First-principles data

We ran r2SCAN meta-GGA on MgPd3Al6 (space group P21/m) and found that its plasma frequency is 4.29 eV, its rms electron group velocity at EF is 6.52 ×10⁵ m/s, its ρ·λ is 18.8 ×10⁻¹⁶ Ω m², its minimum plasma energy ħω_p is 2.90 eV, its highest plasma frequency ωp in any direction is 5.50 eV and its resistivity–mean free path product along the best axis is 12.5 ×10⁻¹⁶ Ω m².